formula  symmetry  case  theory  adsorption energy of intact N2 (r²SCAN) [eV]
CrB-type CaSi  Cmcm  (010) surface  DFT-r2SCAN  -0.34
C2 Nd1 Pa1  R-3m  (10-14) surface  DFT-r2SCAN  -0.53
Ca2 Ga1 Zn3  Cm  (001) surface  DFT-r2SCAN  -0.25